Calculated properties

According to r²SCAN, orthorhombic Zr3Ni4Ge4 in Immm has a volume of 15.0 Å³ per atom.
According to r²SCAN, tetragonal GeTiO3 in P4mm (at 12 GPa) (remark: doubtful) has an electron effective mass of 0.99 electron masses.
At the GFN1-xTB (tight binding) level, tetragonal Ga4PAs2Sb in I-42m shows a bulk modulus of 60 GPa.
According to r²SCAN, tetragonal SrPtGe2Si in I4mm has a permittivity at 633 nm (ε1) of -2.5 and a permittivity at 633 nm (ε2) of 14.
At the r²SCAN level, Ta2Zn3Al14Ge in P4/nmm shows a bulk modulus of 102 GPa.
According to PBEsol, orthorhombic ordered Mg0.5Cd0.5S in Pmmn has a computed band gap of 1.15 eV.
At the HSE06 level, orthorhombic TiCrMo in Imma shows a density of states within about 0.4 eV of the Fermi level of 0.442 states/eV per atom, a shear modulus (Hill average) of 76.19 GPa, a Young's modulus (Hill average) of 204.8 GPa, a highest zone-centre vibration of the computed cell of 387.2 cm⁻¹, an energy of mixing from TiCr2 and TiMo2 in the Fd-3m structure of 27.60 meV/atom and a Poisson's ratio (Hill average) of 0.344.
At the r²SCAN level, the (-111) surface of NiAsO3 in P1 (remark: may be polar) shows a surface energy of 0.76 J/m².
At the r²SCAN level, Na2SO3 in P-3 shows an energy above hull of 69 meV/atom, a cohesive energy of 4.08 eV/atom and a density of 2.69 g/cm³. In experiments on it, the cohesive energy is 2364 kJ/mol (enthalpy of atomisation at 298 K) and the density is 2.633 g/cm³ (288 K).
At the r2SCAN+U level, LiMnO2 in C2/c shows a largest altermagnetic splitting of 0.35 eV, a mean altermagnetic splitting of 0.138 eV and a lead of the best altermagnetic order over the best other of 0.0 meV per magnetic atom.
At the r2SCAN + SOC level, AgSc(SO4)2 in C2/m shows a valence spin splitting of 0.00 meV, a valence spin splitting coefficient α of 0.00 eV Å, a conduction spin splitting of 0.00 meV and a conduction spin splitting coefficient α of 0.00 eV Å.
At the r2SCAN+rVV10 level, triclinic NaHS4 in P-1 shows a formation energy of -0.34 eV per atom.
According to r2SCAN+rVV10, AuF in Pnma has a rms displacement along one axis at 298 K (Au) of 0.093 Å and a rms displacement along one axis at 298 K (F) of 0.117 Å.
According to HSE06, rhombohedral Lu2Se3 in R-3c has a lowest optical phonon at the zone centre (negative if imaginary) of 57.67 cm⁻¹.
At the OFR2 level, the (001) surface of Mg5YAg6 in P2/m (21.3 Å film) shows a work function of 4.04 eV.
According to r²SCAN, orthorhombic Y2NiZnSi2 in Pmm2 has an interband ε2 (3 eV) of 7.2 and an interband ε2 (5 eV) of 9.8.